- Ba2MgAg6Zn in C2/m: DFT-r2SCAN mean Bader effective charge QB of Ba 1.31 e, mean Bader effective charge QB of Mg 1.36 e, mean Bader effective charge QB of Ag -0.67 e, mean Bader effective charge QB of Zn 0.04 e
- SrCuF6 (strontium copper fluoride) in R-3m: DFT-r2SCAN mean Bader effective charge QB of Sr 1.78 e, mean Bader effective charge QB of Cu 1.82 e, mean Bader effective charge QB of F -0.60 e
- MgIrAs (magnesium iridium arsenide) in P-62m: DFT-r2SCAN mean Bader effective charge QB of Mg 1.68 e, mean Bader effective charge QB of Ir -0.89 e, mean Bader effective charge QB of As -0.79 e
- Br3 H4 In1 N1 in P-1: r²SCAN+rVV10 mean Bader effective charge QB of N -1.15 e, mean Bader effective charge QB of H 0.49 e, mean Bader effective charge QB of In 1.12 e, mean Bader effective charge QB of Br -0.64 e
- Y3Pd3Zn8 intermetallic in Immm: DFT-r2SCAN mean Bader effective charge QB of Y 1.70 e, mean Bader effective charge QB of Pd -0.88 e, mean Bader effective charge QB of Zn -0.31 e
- CuAu2ZnAl in P21/m: DFT-r2SCAN mean Bader effective charge QB of Cu 0.06 e, mean Bader effective charge QB of Au -1.19 e, mean Bader effective charge QB of Zn 0.46 e, mean Bader effective charge QB of Al 1.86 e
- LuThPd2 intermetallic in Amm2: DFT-r2SCAN mean Bader effective charge QB of Lu 1.60 e, mean Bader effective charge QB of Th 1.58 e, mean Bader effective charge QB of Pd -1.59 e
- LaPd2SnBi intermetallic in P4/nmm: DFT-r2SCAN mean Bader effective charge QB of La 1.58 e, mean Bader effective charge QB of Pd -0.79 e, mean Bader effective charge QB of Sn 0.17 e, mean Bader effective charge QB of Bi -0.17 e
- Gd3NiGa5 intermetallic in P-62m: DFT-r2SCAN mean Bader effective charge QB of Gd 1.40 e, mean Bader effective charge QB of Ni -0.79 e, mean Bader effective charge QB of Ga -0.68 e
- Sc3Nb intermetallic in I4/mmm: DFT-r2SCAN mean Bader effective charge QB of Sc 1.05 e, mean Bader effective charge QB of Nb -3.14 e
- CaMn2Ga9 in P6/mmm: DFT-r2SCAN mean Bader effective charge QB of Ca 1.42 e, mean Bader effective charge QB of Mn -0.01 e, mean Bader effective charge QB of Ga -0.16 e
- TaNbAu4 intermetallic in Cmmm: DFT-r2SCAN mean Bader effective charge QB of Ta 1.24 e, mean Bader effective charge QB of Nb 1.12 e, mean Bader effective charge QB of Au -0.59 e
- Lu2Mo4O15 (lutetium molybdenum oxide) in P21/c: DFT-r2SCAN mean Bader effective charge QB of Lu 2.33 e, mean Bader effective charge QB of Mo 2.78 e, mean Bader effective charge QB of O -1.05 e
- Li2SmTmSe4 (lithium samarium thulium selenide) in P2/m: DFT-r2SCAN mean Bader effective charge QB of Li 0.91 e, mean Bader effective charge QB of Sm 1.86 e, mean Bader effective charge QB of Tm 1.91 e, mean Bader effective charge QB of Se -1.40 e
- La2Rh4AuAs3 (lanthanum rhodium gold arsenide) in P-4m2: DFT-r2SCAN mean Bader effective charge QB of La 1.62 e, mean Bader effective charge QB of Rh -0.46 e, mean Bader effective charge QB of Au -0.50 e, mean Bader effective charge QB of As -0.30 e
- La3Pt7Ga4 intermetallic in C2/m: DFT-r2SCAN mean Bader effective charge QB of La 1.64 e, mean Bader effective charge QB of Pt -0.98 e, mean Bader effective charge QB of Ga 0.48 e
- Y4NiPd intermetallic in C2/c: DFT-r2SCAN mean Bader effective charge QB of Y 1.21 e, mean Bader effective charge QB of Ni -2.26 e, mean Bader effective charge QB of Pd -2.59 e
- Hg5Re2O10 (mercury rhenium oxide) in P21/c: r²SCAN+rVV10 mean Bader effective charge QB of Hg 0.73 e, mean Bader effective charge QB of Re 2.91 e, mean Bader effective charge QB of O -0.95 e
- CuMnTe4O10 in P42/nbc: r²SCAN+U mean Bader effective charge QB of Cu 1.26 e, mean Bader effective charge QB of Mn 1.59 e, mean Bader effective charge QB of Te 2.39 e, mean Bader effective charge QB of O -1.24 e
- SrIr2Zn3 intermetallic in P6/mmm: DFT-r2SCAN mean Bader effective charge QB of Sr 1.37 e, mean Bader effective charge QB of Ir -1.07 e, mean Bader effective charge QB of Zn 0.25 e
- Ti8CoNi3 in P4/mmm: DFT-r2SCAN mean Bader effective charge QB of Co -1.44 e, mean Bader effective charge QB of Ni -1.42 e
- CuGaCl4 (copper gallium chloride) in P-42c: DFT-r2SCAN mean Bader effective charge QB of Cu 0.67 e, mean Bader effective charge QB of Ga 1.64 e, mean Bader effective charge QB of Cl -0.58 e
- La2OsAgC in P4/mmm: DFT-r2SCAN mean Bader effective charge QB of La 1.54 e, mean Bader effective charge QB of Os -0.63 e, mean Bader effective charge QB of Ag -0.97 e, mean Bader effective charge QB of C -1.47 e
- Rb3Sc2TiTe6 (rubidium scandium titanium telluride) in C2/m: r²SCAN+rVV10 mean Bader effective charge QB of Rb 0.76 e, mean Bader effective charge QB of Sc 1.71 e, mean Bader effective charge QB of Ti 1.49 e, mean Bader effective charge QB of Te -1.20 e
- BaMgZn intermetallic in C2/m: DFT-r2SCAN mean Bader effective charge QB of Ba 1.04 e, mean Bader effective charge QB of Mg 0.31 e, mean Bader effective charge QB of Zn -1.35 e
- zircon-type scandium arsenate in I41/amd: DFT-r2SCAN mean Bader effective charge QB of Sc 2.20 e, mean Bader effective charge QB of As 2.85 e, mean Bader effective charge QB of O -1.26 e
- ScZr6N8 (scandium zirconium nitride) in Fm-3m: DFT-r2SCAN mean Bader effective charge QB of Sc 1.83 e, mean Bader effective charge QB of Zr 2.16 e, mean Bader effective charge QB of N -1.85 e
- Ca3GaN in Pm-3m: DFT-r2SCAN mean Bader effective charge QB of Ca 1.35 e, mean Bader effective charge QB of Ga -1.98 e, mean Bader effective charge QB of N -2.06 e
- Ni2MnTe3 (nickel manganese telluride) in C2/m: DFT-r2SCAN mean Bader effective charge QB of Ni 0.04 e, mean Bader effective charge QB of Mn 0.88 e, mean Bader effective charge QB of Te -0.32 e
- BaNiSn3 intermetallic in Pmn21: DFT-r2SCAN mean Bader effective charge QB of Ba 1.21 e, mean Bader effective charge QB of Ni -0.61 e, mean Bader effective charge QB of Sn -0.20 e
- Sc3PtAl3Si2 (scandium platinum aluminum silicide) in P-62m: DFT-r2SCAN mean Bader effective charge QB of Sc 1.51 e, mean Bader effective charge QB of Pt -4.12 e, mean Bader effective charge QB of Al 1.60 e, mean Bader effective charge QB of Si -2.61 e
- CsPuGeSe3 in P21/m: r²SCAN+rVV10 mean Bader effective charge QB of Cs 0.80 e, mean Bader effective charge QB of Pu 1.72 e, mean Bader effective charge QB of Ge 0.58 e, mean Bader effective charge QB of Se -1.03 e